First-principles data

Within r2SCAN+rVV10, FrUSe3 [Pm-3m] is found to have a volume of the conventional unit cell of 163.8 Å³ and a number of atoms in the cell of 5. Within TM, Rb4TeSe [P4/mmm] is found to have a volume of the conventional unit cell of 278.5 Å³ and a number of atoms in the cell of 6. MnNa2Ge2O6 [Fdd2] was studied in PBE+U, where its volume of the conventional unit cell (88 atoms) equals 1332 Å³. CrB-type CoY [Cmcm] was studied in r²SCAN, where its volume of the conventional unit cell equals 167.2 Å³ and its number of formula units Z equals 4.